{"compound": "Cd4HgS4Te", "space_group": "Imm2", "system": "+2% biaxial (001) strain at constant perpendicular cell length", "method": "DFT-HSE06", "calculated smallest direct gap [eV]": 1.052, "strain energy [meV atom⁻¹]": 7.671, "mean in-plane normal stress in the tension-positive convention [GPa]": 2.153}
{"compound": "Y4PdGa12", "space_group": "Im-3m", "system": "neutral nitrogen interstitial, calculated in a cell of 34 atoms", "method": "DFT-HSE06", "density of states within about 0.4 eV of the Fermi energy [states/eV per atom]": 0.221}
{"compound": "a-Ba0.7La0.3O1.15/GaN stack", "method": "dielectric-dependent PBE0", "remark": "a learned potential made the glass", "calculated gate dielectric bandgap [eV]": 4.186}
{"compound": "LaPdP", "space_group": "P63/mmc", "system": "(11-20) surface, 8.5 Å film", "method": "HISS", "remark": "doubtful: it includes the strain energy of another functional's geometry", "E_surf [J m⁻²]": 1.28}
{"compound": "Mg2NiSn2", "space_group": "C2/m", "method": "DFT-r2SCAN", "total DOS at the Fermi energy calculated with SOC [per eV per atom]": 0.31}
{"compound": "Pd2Pt2Cu3", "space_group": "C2/m", "method": "DFT-r2SCAN", "CIELAB lightness L*": 85, "CIELAB a*": 0.00, "b*": 4, "CIE 1976 a,b chroma": 4}
{"compound": "cubic germanium(II) telluride", "system": "conduction electrons", "method": "r²SCAN with spin–orbit coupling", "remark": "The undoped crystal's own electrons and holes change the coefficient by 10 μV/K or more up to 10¹⁹ per cm³ at 300 K, up to 10²⁰ at 600 K and up to 10²⁰ at 900 K, and the second set's often at heavier doping and lower temperature too. Those values, of which some even have their sign reversed, hang on the gap, and on giving electrons and holes the same relaxation time. r2SCAN can close a real gap. HSE06 gives these bands a gap of 0.29 eV", "Seebeck coefficient (1e+18 cm⁻³ doping, 300 K) [μV/K]": 12, "Seebeck coefficient (1e+19 cm⁻³ doping, 300 K) [μV/K]": -196, "Seebeck coefficient (1e+20 cm⁻³ doping, 300 K) [μV/K]": -123, "Seebeck coefficient (1e+21 cm⁻³ doping, 300 K) [μV/K]": -57}
{"compound": "SrCa5Cd4", "space_group": "P4/mmm", "method": "DFT-r2SCAN", "minimum Ca–Cd interatomic distance [angstrom]": 3.29, "distance between nearest strontium atoms [angstrom]": 3.86}
{"compound": "Pb2Cu7(AsO4)6", "space_group": "P-1", "method": "DFT-r2SCAN", "magnetic polarization J [T]": 0.024}
{"compound": "Ca2Fe6P5", "space_group": "I4/mmm", "method": "DFT-r2SCAN", "G [GPa]": 37.8, "elastic modulus [GPa]": 95.2, "lateral contraction ratio ν": 0.26, "mass density [g cm⁻³]": 4.74, "bulk modulus B [GPa]": 60.3, "universal anisotropic index": 0.91}
{"compound": "Ba2TiSnO6", "space_group": "Fm-3m", "method": "DFT-PBEsol", "frequency of the lowest Γ-point optical mode (negative values denote imaginary frequencies) [cm-1]": 120.2, "Tr(κL)/3 at room temperature [W m⁻¹ K⁻¹]": 7.223, "isotropic average of the lattice thermal conductivity tensor at room temperature in the absence of isotopic disorder [W m⁻¹ K⁻¹]": 7.282}
{"compound": "WCr2PtC", "space_group": "P4/mmm", "method": "DFT-r2SCAN", "density of states within about 0.4 eV of the Fermi energy [states/eV per atom]": 0.680, "largest atomic spin magnetic moment [Bohr magnetons]": 1.877}
{"compound": "HfZn5", "space_group": "Cmmm", "method": "DFT-r2SCAN", "plasma energy [eV]": 5.87, "root-mean-square Fermi velocity [×10⁵ m/s]": 7.98, "figure of merit ρ0λ [×10⁻¹⁶ Ω m²]": 11.9, "ωp,min [eV]": 5.52, "largest principal plasma frequency [eV]": 6.40, "ρλ product along the best axis [×10⁻¹⁶ Ω m²]": 10.2}
{"compound": "La8Bi5Te", "space_group": "I-4", "method": "r²SCAN+rVV10", "calculated band gap Eg [eV]": 0.00}
{"compound": "MnSn2", "space_group": "I4/mcm", "system": "at 300 K", "method": "DFT-r2SCAN", "frequency at 50% cumulative lattice thermal conductivity [cm-1]": 42, "frequency at 90% cumulative lattice thermal conductivity [cm-1]": 105}
{"compound": "YAc3P2N6", "space_group": "P-3m1", "method": "DFT-r2SCAN", "formation energy from the elements [eV per atom]": -1.43}